Simulation summary

According to r²SCAN+rVV10 with HSE06 band edges, InOBr on MgAl2Se4 (remark: this method failed a lab check: barrier for holes) has a valence band offset E<sub>v</sub>(bottom layer) − E<sub>v</sub>(top layer) of 2.62 eV.

According to r²SCAN+rVV10 with HSE06 band edges, Mo0.5W0.5Te2 on ZrS2 (remark: unreliable, as it has next to no gap; this method failed a lab check: barrier for holes) has a valence band offset E<sub>v</sub>(bottom layer) − E<sub>v</sub>(top layer) of -1.87 eV.

At the r²SCAN+rVV10 with HSE06 band edges level, SbI3 on MoSi2N4 (remark: this method failed a lab check: barrier for holes) shows a valence band offset E<sub>v</sub>(bottom layer) − E<sub>v</sub>(top layer) of 0.473 eV.

According to r²SCAN+rVV10 with HSE06 band edges, a bilayer with WSSe on top of MgPSe<sub>3</sub> (remark: this method failed a lab check: barrier for holes) has a valence band offset E<sub>v</sub>(bottom layer) − E<sub>v</sub>(top layer) of -1.37 eV.

At the r²SCAN+rVV10 with HSE06 band edges level, a bilayer with WS<sub>2</sub> on top of Cu<sub>2</sub>WS<sub>4</sub> (remark: this method failed a lab check: barrier for holes) shows a valence band offset E<sub>v</sub>(bottom layer) − E<sub>v</sub>(top layer) of -0.491 eV.